First-principles data

* Pd5Ag2Te [I4mm, tetragonal]: HSE06 hybrid DFT K0 118 GPa
* MnAu4Zn7 [P-1, triclinic]: r2SCAN meta-GGA manganese electric field gradient (Vzz) 3.38 ×10²¹ V/m², magnitude of the Mn quadrupole coupling constant 27.0 MHz, highest Mn NQR frequency 8.00 MHz
* LiZnN [F-43m, cubic], -0.5% uniaxial strain along [111]: PET-OMat-S+D3(BJ) (machine-learned potential) (remark: without LO-TO splitting) highest phonon wavenumber at q = 0 (without LO–TO splitting) 491 cm^-1
* Bi2GeS4 [R-3m, rhombohedral]: r2SCAN+rVV10 mean atomic volume 24.3 A^3/atom
* Y2Ni3CuAl4 [P-4m2, tetragonal]: r2SCAN meta-GGA K0 112 GPa
* LiEr3Hg2 [Cmmm, orthorhombic], neutral vacant Hg site, Hg-rich: r2SCAN meta-GGA formation energy E_f 2.21 eV
* GdO2 [C2/m], at 600 K: r2SCAN meta-GGA third-order force as a percentage of the second-order force for classical thermal displacements 25, Γ_4ph as a percentage of Γ_total for heat-carrying phonons 10, tunnelling contribution as a percentage of thermal conductivity 6
* Sr2SnO(PO4)2 [C2/c, monoclinic]: r2SCAN shifted to the HSE06 gap long-wavelength limit of the optical refractive index n∞ 1.71, electronic dielectric constant 2.93, n at 589 nm 1.73, long-wavelength Δn 0.020, birefringence Δn at 589 nm 0.021, νd 66